DFT results

orthorhombic PdZn in Pmmn | DFT (r2SCAN) | cell volume V 57.26 Å³ | number of formula units Z 2 | volume per atom 14.31 Å³
hexagonal IrCo in P6$_3$/mmc | DFT-PBE (remark: not the ground state) | cell volume V 51.70 Å³ | number of formula units Z 2 | volume per atom 12.93 Å³
triclinic BGGS in P1 | DFT (r2SCAN) | unit cell volume 475.6 Å³ | number of atoms in the cell 20 | volume per atom 23.78 Å³
orthorhombic ZrNb$_2$MoS$_8$ in Pmm2 | HSE06+D3(BJ) | cell volume (Z = 1) 223.3 Å³ | volume per atom 18.61 Å³
AuAsO4 in C2/c | DFT (r2SCAN) | unit cell volume (Z = 4) 368.4 Å³
triclinic Li$_6$TaNb$_4$VCo$_6$Al$_6$ in P1 | SG4 | cell volume 313.1 Å³ | number of atoms in the cell 24
SrBi2O6 in P-31m | DFT-PBEsol | unit cell volume (Z = 1) 143.6 Å³
tetragonal SrGa$_3$Si in I4mm | MS-PBEl | volume of the unit cell 211.0 Å³ | number of atoms in the cell 10 | volume per atom 21.10 Å³
CuZn3O4 in P3m1 | DFT-PBE | volume of the conventional unit cell 98.05 Å³ | number of formula units Z 1 | volume per atom 12.26 Å³
hexagonal ZnTi$_4$N$_3$ in P6$_3$/mmc | DFT (r2SCAN) | unit cell volume 179.5 Å³ | number of formula units Z 2
monoclinic BaSr$_2$Pb$_3$Se$_4$S$_2$ in C2 | DFT-PBEsol | cell volume V (Z = 2) 699.0 Å³ | volume per atom 29.13 Å³
cubic silicon hexaboride in Pm-3m | revPBE+D3 (remark: D3 may have made this false) | cell volume V (Z = 1) 68.39 Å³
trigonal CaZr$_2$S$_3$ in P-3m1 | r2SCAN+rVV10 | unit-cell volume 115.7 Å³ | number of atoms in the cell 6 | volume per atom 19.29 Å³
monoclinic Cd$_3$HgS$_4$ in Cm | PET-OMat-S (machine-learned potential) | unit cell volume (16 atoms) 422.0 Å³
monoclinic Ca$_3$Ga$_6$BiSb$_2$ in C2/m | hybrid DFT (HSE06) | cell volume 574.2 Å³ | number of formula units Z 2 | volume per atom 23.93 Å³
monoclinic Y$_4$AuSe$_2$S in P2/m | DFT (r2SCAN) | cell volume 192.0 Å³ | number of atoms in the cell 8